formula & space group & theory & result \\
\hline
Fr$_2$KInCl$_6$ & Fm$\bar{3}$m, No. 225 & SCAN & unit cell volume (40 atoms) 1316 Å³ \\
RbTeCl6 & #166 & r2SCAN+rVV10 & cell volume (hexagonal axes, 24 atoms) 688.1 Å³ \\
Cd$_4$Al$_2$AsPN$_8$ & Pm, No. 6 & LDA & unit cell volume (16 atoms) 194.9 Å³ \\
Mg2Sc2Ta & I4/mmm & OFR2 & unit cell volume 214.5 Å³; number of formula units Z 2 \\